DFT results

Q: What does r2SCAN give for a neutral H interstitial defect (H_i) in NbC in No. 194 (supercell of 36 atoms)?
A: The density of states within about 0.4 eV of the Fermi level is 0.408 states/eV per atom.

Q: What does r2SCAN+rVV10 give for Mo3VSe4Te4 in No. 8 (ε_[100] = -0.5%, uniaxial)?
A: The density of states within about 0.4 eV of the Fermi level is 0.429 states/eV per atom, the energy relative to the unstrained cell is 0.102 meV/atom and the uniaxial stress, positive in tension is -0.194 GPa.

Task: estimate the PBE result for F substituting for C (site 1 of 2) in HfZr4C2N3 in Cm (1 in 6).
Answer: density of states within about 0.4 eV of the Fermi level 0.266 states/eV per atom

Task: estimate the PBE result for B1 LaP.
Answer: density of states within about 0.4 eV of the Fermi level 0.139 states/eV per atom

Q: What does r2SCAN give for a neutral Zr vacancy (site 1 of 3) in Hf2Zr3VN6 in C2 (36-atom cell)?
A: The density of states within about 0.4 eV of the Fermi level is 0.278 states/eV per atom, the spin polarisation near the Fermi level is 13.62 %, the net spin moment of the cell is 4.748 μB and the largest spin moment on one atom is 1.608 μB.

Q: What does RPBE give for NbMo in No. 221?
A: The density of states within about 0.4 eV of the Fermi level is 0.665 states/eV per atom.

Q: What does PBEsol give for Nb in Im-3m?
A: The density of states within about 0.4 eV of the Fermi level is 1.339 states/eV per atom.

Task: estimate the LDA result for Pt4Te3S in No. 121.
Answer: density of states within about 0.4 eV of the Fermi level 0.288 states/eV per atom

Q: What does PBE give for thiospinel CuIr2S4 ((001)-plane biaxial strain: -4.5%, cell clamped out of plane) (remark: doubtful)?
A: The density of states within about 0.4 eV of the Fermi level is 0.455 states/eV per atom.

Q: What does r2SCAN give for AlB2-type TiB2 in No. 191?
A: The density of states within about 0.4 eV of the Fermi level is 0.127 states/eV per atom.

Task: estimate the r2SCAN+rVV10 result for Co6NiPd in Pmm2 (1 + 1 superlattice).
Answer: density of states within about 0.4 eV of the Fermi level 0.825 states/eV per atom, spin polarisation near the Fermi level -69.15 % and largest spin moment on one atom 1.893 μB

Q: What does PBEsol give for LiMg2Ag3 in No. 164?
A: The density of states within about 0.4 eV of the Fermi level is 0.301 states/eV per atom, the shear modulus (Hill average) is 25.07 GPa, the Young's modulus (Hill average) is 66.64 GPa, the highest zone-centre vibration of the computed cell is 332.0 cm⁻¹, the energy of mixing from MgAg and LiAg in the Pm-3m structure is -0.417 meV/atom and the Poisson's ratio (Hill average) is 0.329.

Q: What does LAK give for SrPd2P2 in No. 69?
A: The density of states within about 0.4 eV of the Fermi level is 0.366 states/eV per atom.

Task: estimate the PBE result for V3Al in Pm-3n.
Answer: density of states within about 0.4 eV of the Fermi level 1.397 states/eV per atom, spin polarisation near the Fermi level -11.41 % and largest spin moment on one atom 0.328 μB

Q: What does optB86b-vdW give for rock salt ZnTe?
A: The density of states within about 0.4 eV of the Fermi level is 0.478 states/eV per atom and the energy relative to the wurtzite structure is 225.9 meV/atom.

Task: estimate the PBEsol result for AlIn3 in I4/mmm.
Answer: density of states within about 0.4 eV of the Fermi level 0.425 states/eV per atom and highest zone-centre vibration of the computed cell 153.1 cm⁻¹